Simulation summary

InAl3N4 in R3m
functional: SevenNet-0 (machine-learned potential)
volume of the conventional unit cell (hexagonal axes): 286.6 Å³
number of formula units Z: 3